First-principles data

Q: What does MACE-MPA-0 (machine-learned potential) give for Ag4O3 (I4_1/amd)?
A: The unit cell volume (Z = 4) is 473.3 Å³ and the volume per atom is 16.90 Å³.

Q: What does r2SCAN meta-GGA give for Rb4MgF6 (R-3c)?
A: The volume of the conventional unit cell (hexagonal axes) is 1241 Å³ and the number of formula units Z is 6.

Task: estimate the DFT (PBEsol) result for Ca2SO (P4/mmm).
Answer: volume of the conventional unit cell 73.70 Å³ and number of atoms in the cell 4

Q: What does r2SCAN meta-GGA give for Ba6O5 (C2/m)?
A: The volume of the conventional unit cell is 521.6 Å³ and the number of atoms in the cell is 22.